Calculated properties

When Na<sub>4</sub>(O<sub>2</sub>)<sub>3</sub> [Cc, no. 9] is calculated with DFT-r2SCAN, the volume of the unit cell is 471.2 Å³ and the number of formula units Z is 4.